CsLiPbF₆ [P312] was studied in SevenNet-l3i5 (machine-learned potential), where its wavenumber of the lowest-lying optical phonon at the Brillouin zone centre (negative if imaginary) equals 45.82 cm-1. Within PBEsol, CoSnF₆ [R3̄] is found to have a wavenumber of the lowest-lying optical phonon at the Brillouin zone centre (negative if imaginary) of 111.0 cm-1. Within HSE06, CdLa₃O [Pm3̄m] (+2% uniaxial strain along [110]) is found to have a wavenumber of the lowest-lying optical phonon at the Brillouin zone centre (negative if imaginary) of 71.62 cm-1. In the lab, unstrained KNbO3 (Amm2) shows an electronic permittivity of 4.5 (single crystal, at 1060 nm, square of refractive index at 1.06 um) and a refractive index of 2.33 (at 633 nm). Within r2SCAN, rhombohedral potassium niobate [R3m] (+1.5% uniaxial strain along [1-100]) is found to have a wavenumber of the lowest-lying optical phonon at the Brillouin zone centre (negative if imaginary) of 171.1 cm-1, a one-third of the trace of the high-frequency dielectric tensor of 4.850 and a static refractive index n(0) averaged over directions of 2.202. BaSrCdAs₂ [Cmc2₁] (on the lattice of BaSrMgAs2) was studied in PBEsol, where its wavenumber of the lowest-lying optical phonon at the Brillouin zone centre (negative if imaginary) equals 61.05 cm-1. Within Stillinger-Weber (force field), Cd3Hg2S4Se [R3m] is found to have a wavenumber of the lowest-lying optical phonon at the Brillouin zone centre (negative if imaginary) of 38.86 cm-1. TaRu₂Cu [I4̄m2] was studied in MACE-MPA-0 (machine-learned potential), where its wavenumber of the lowest-lying optical phonon at the Brillouin zone centre (negative if imaginary) equals 87.59 cm-1. Cd3HgTe4 [R3m] was studied in HSE06, where its wavenumber of the lowest-lying optical phonon at the Brillouin zone centre (negative if imaginary) equals 21.88 cm-1.